Calculated properties

| Crystal | Symmetry | Method | Remark | Electron effective mass m* [m₀] |
|---|---|---|---|---|
| Cd2Zn8Se7STe2 | No. 5 | r2SCAN meta-GGA | - | 0.12 |
| Mg(ClO4)2·2H2O | No. 12 | r2SCAN+rVV10 | - | 0.58 |
| RbAgMoCl6 | No. 149 | r2SCAN+U+rVV10 | - | 1.50 |
| Mo3S3SeTe2 | No. 8 | PBEsol+SOC | doubtful | 0.76 |
| Ho3ReO7 | No. 20 | r2SCAN meta-GGA | - | 3.70 |
| Ag2WTe4O12 | No. 15 | r2SCAN meta-GGA | - | 3.40 |
| CaTi4O8 | C2/m | r2SCAN+U | - | 2.10 |
| IrCuCdH6 | No. 5 | r2SCAN meta-GGA | - | 0.57 |
| BaMnS3 | P63/mmc | r2SCAN meta-GGA | - | 0.72 |
| Sr2Cu2ZrSe5 | C2/m | r2SCAN meta-GGA | - | 0.47 |
| Sr3N2 (strontium nitride) | No. 206 | r2SCAN meta-GGA | - | 0.27 |
| NaH3 | No. 12 | r2SCAN+rVV10 | - | 0.66 |